DFT results

formula	space group	theory	conventional cell volume [Å³]	number of formula units Z
K2VCl4F2	C2/m	r2SCAN+rVV10	399.1	2